DFT results

Calculations on BaSrPdAg (Amm2) with vdW-DF-cx yield an electronic DOS in a window of about ±0.2 eV centered on the Fermi energy of 0.498 states/eV per atom and an average band velocity magnitude at EF of 5.123 10⁵ m/s.

With PET-OMat-S+D3(BJ) (machine-learned potential), we obtain for Be2Cd2HgS5 (R3m) a lowest optical phonon frequency at Γ (imaginary shown as negative) of 19.22 cm^-1.

Calculations on the point defect V_P in ordered CdGe0.5Si0.5P2 (I-4) with r²SCAN with HSE06 band edges yield a zero-phonon energy for electron capture at a centre of charge 0 of 1.22 eV, a reorganisation energy λ for electron capture by a centre of charge 0 of 0.59 eV, a mean energy of the phonons coupled to electron capture by a center of charge 0 of 20 meV, a classical electron capture barrier ΔEb (initial charge 0) of 0.17 eV, a PL peak position for radiative electron capture by the 0 charge state of 0.63 eV and an emission FWHM at room temperature for electron capture in charge state 0 of 0.42 eV.

Calculations on ordered ZnAl1.5Ga0.5O4 (R-3m) with r²SCAN+D4 yield an electron band mass of 0.34 mₑ.

Calculations on ordered ScBr2I0.5Cl0.5 (Cm) with vdW-DF3-opt1 yield a lowest optical phonon frequency at Γ (imaginary shown as negative) of 50.51 cm^-1.

Calculations on CrCo2Zn2 (I4/mmm) with DFT (r2SCAN) yield a Fermi-level density of states of 0.40 per eV per atom.

Calculations on Ni2(SeO3)(SeO4) (Cm) with r²SCAN+U+rVV10 yield a ∂Eg/∂p of -72.6 meV/GPa, a calculated bandgap volume deformation potential αV of 1.02 eV, a calculated hydrostatic deformation potential of the lowest direct gap (dE/d ln V) of 0.17 eV, a relative change in magnetic moment per unit volumetric strain, (dM/M)/(dV/V) of 0.02 and a bulk modulus of 14.1 GPa.

With DFT (r2SCAN), we obtain for the point defect V_Dy (q = 0) in C-type dysprosia (24d site (0.28, 0, 0.25), Dy-rich conditions) a defect formation enthalpy ΔHf of 14.09 eV.

Calculations on the point defect Ta_Mo in BaMo4O8(PO4)2 (I-42m) with r²SCAN with HSE06 band edges yield a ZPL for capture of a valence-band hole (initial charge state -1) of 2.60 eV, a structural relaxation energy after a defect of charge -1 captures a hole of 1.14 eV, a mean energy of the phonons coupled to hole capture by a centre of charge -1 of 64 meV, a lower bound on the electron–phonon coupling strength (Huang–Rhys S) for hole capture at defect charge -1 of 18.0, a classical nonradiative hole-trapping barrier (defect charge -1 before capture) of 0.47 eV and a luminescence peak if a centre of charge -1 captures a hole radiatively of 1.46 eV.

With r²SCAN+rVV10, we obtain for Tl3HoSc2Te6 (C2/m) a ΔHf of -1.12 eV per atom.

With DFT (r2SCAN), we obtain for Zr5NiSb3 (P63/mcm) a mean phonon frequency ⟨ω⟩ for Zr atoms of 157 cm^-1, a mean phonon frequency ⟨ω⟩ for Ni atoms of 145 cm^-1 and a mean phonon frequency ⟨ω⟩ for Sb atoms of 137 cm^-1.

Calculations on Te vacancy in ScSbTe3 (Pnma) (site 4c at 0.29 0.25 0.21, in the growth that favours it most) with r²SCAN+rVV10 with HSE06 band edges (remark: further charges may be stable) yield an E_form (EF at midgap) of 1.49 eV.